Simulation summary

With DFT-HSE06, we obtain for Au2CdPbS3Te [Cm] a unit cell volume (Z = 2) of 432.0 Å³. Calculations on CaRuPtSi2 [I-4m2] with HSE12 yield a cell volume V (10 atoms) of 166.7 Å³.